Calculated properties

1. orthorhombic Ti3Ta2VN6 (space group Amm2, no. 38): PET-OMat-S (machine-learned potential) unit cell volume 235.8 Å³, number of atoms in the cell 24